Calculated properties

Crystal  Symmetry  System  Theory  Percentage ratio of third-order to harmonic forces under classical thermal sampling  100 × τ_4ph⁻¹/τ_total⁻¹ for heat-carrying modes  Percentage contribution of tunneling to thermal conductivity
PbMn2SnO8  Cmmm  at 600 kelvin  r2SCAN+U  19  13  6
Cu2BeSiS4  I-42m  at 300 kelvin  r2SCAN  18  11  2
CuNi3O4  Cmmm  at 600 kelvin  r2SCAN+U  25  18  8
Mg2CdSeS2  Cmc21  at 300 kelvin  r2SCAN+rVV10  22  13  2
SnGeMoO6  P42nm  at 300 K  r2SCAN  13  2  6
LaRh2O6  P-31m  at 300 kelvin  r2SCAN  16  7  4
AlCl3 (aluminum trichloride)  C2/m  at 300 kelvin  r2SCAN+rVV10  15  6  3
hexagonal perovskite Ba3MgRu2O9  -  at 600 kelvin  r2SCAN  23  14  22
MgAs2O6  P63/mcm  at 600 kelvin  r2SCAN  15  10  9
alpha-lead monoxide  P4/nmm  at 600 kelvin  r2SCAN+rVV10  25  18  7
Sr7H12Cl2  P-6  at 300 kelvin  r2SCAN  20  10  4
CrAsSe  P213  at 300 kelvin  r2SCAN  16  4  1
BiGa2S4  P4/nnc  at 600 kelvin  r2SCAN  25  14  10
NiIn2GeO6  R3  at 300 K  r2SCAN+U  14  3  3
In2TeSe2  I41md  at 600 K  r2SCAN+rVV10  29  33  17
wurtzite-derived Mg2SbN3  Cmc21  at 600 kelvin  r2SCAN  22  6  1